First-principles data

A selenium dopant on a phosphorus site in CaP [P$\bar{6}$2m] (site 4h at 1/3 2/3 0.2) was studied in r²SCAN with HSE06 band edges (remark: further charges may be stable), where its unpaired-spin count for q = 0 equals 1 and its unpaired-spin count for q = -1 equals 0.00. Within r2SCAN, Al$_{4}$Cu$_{4}$Mo$_{3}$V [I4mm] (at 4 GPa) is found to have a wavenumber of the lowest-lying optical phonon at the Brillouin zone centre (negative if imaginary) of 17.49 cm^-1. Within r²SCAN+rVV10, Lu$_{2}$GeBr$_{2}$ [R$\bar{3}$m] is found to have a nearest-neighbour bond length d(Lu–Ge) of 2.78 angstrom and a nearest-neighbour bond length d(Lu–Br) of 2.90 angstrom. Within r²SCAN+rVV10, C$_{16}$H$_{8}$F$_{4}$I$_{2}$N$_{4}$ [P$\bar{1}$] is found to have an average net Bader charge per C atom of 0.31 e, an average net Bader charge per H atom of 0.09 e, an average net Bader charge per N atom of -0.88 e, an average net Bader charge per I atom of 0.30 e and an average net Bader charge per F atom of -0.69 e. CdPb$_{2}$Br$_{6}$ [P$\bar{3}$1m] (-0.5% uniaxial strain along [11-20]) was studied in HSE06, where its calculated energy gap equals 3.6 eV. Within r2SCAN, Cs2NiRhS4 [P2/c] (-2% uniaxial strain along [010]) is found to have a net magnetic moment μ of 0.1 μ_B/atom. Within r²SCAN+rVV10, K2Ag2SnS4 [P2/c] is found to have a Sn 5p PDOS per atom integrated over occupied states of 2.0, a S 3p PDOS per atom integrated over occupied states of 4.9 and a centroid of the occupied S 3p PDOS (E$_{VBM}$ = 0) of -2.21 eV. ReO3Cl [P21/c] was studied in HSE06, where its calculated E$_{g}$ (direct) equals 5.16 eV, its calculated E$_{gap}$ with SO coupling equals 5.02 eV and its calculated direct band gap with SOC equals 5.08 eV.